Pd7InSb2As2 (I4/mmm); r²SCAN; resistivity times mean free path along worst axis: 55.8 ×10⁻¹⁶ Ω m²
ScNi8P2 (C2/m); r²SCAN; resistivity times mean free path along worst axis: 17.3 ×10⁻¹⁶ Ω m²